monoclinic MgAl2I8 (space group #12) was studied in r2SCAN+rVV10, where its mean Bader charge (Mg) equals 1.68 e, its mean Bader charge (Al) equals 2.19 e and its mean Bader charge (I) equals -0.76 e. orthorhombic Gd2Co3Si5 (space group #72) was studied in r2SCAN meta-GGA, where its mean Bader charge (Gd) equals 1.53 e, its mean Bader charge (Co) equals -0.72 e and its mean Bader charge (Si) equals -0.18 e. Y3C2Sb (space group P63/mmc) was studied in r2SCAN meta-GGA, where its mean Bader charge (Y) equals 1.77 e, its mean Bader charge (C) equals -2.17 e and its mean Bader charge (Sb) equals -0.97 e. Within r2SCAN meta-GGA, monoclinic lead thiosilicate (space group #14) is found to have a mean Bader charge (Pb) of 1.13 e, a mean Bader charge (Si) of 2.70 e and a mean Bader charge (S) of -1.24 e. orthorhombic Sc3Se4 (space group #65) was studied in r2SCAN meta-GGA, where its mean Bader charge (Sc) equals 1.73 e and its mean Bader charge (Se) equals -1.30 e. Within r2SCAN meta-GGA, orthorhombic MnIr4Al3 (space group #47) is found to have a mean Bader charge (Mn) of 0.96 e, a mean Bader charge (Ir) of -1.94 e and a mean Bader charge (Al) of 2.27 e. Within r2SCAN meta-GGA, tetragonal Ca2Pt4Zn3Al (space group #115) is found to have a mean Bader charge (Ca) of 1.47 e, a mean Bader charge (Pt) of -1.45 e, a mean Bader charge (Zn) of 0.33 e and a mean Bader charge (Al) of 1.87 e. tetragonal Sr4YS5 (space group #87) was studied in r2SCAN+rVV10, where its mean Bader charge (Sr) equals 1.46 e, its mean Bader charge (Y) equals 1.92 e and its mean Bader charge (S) equals -1.56 e.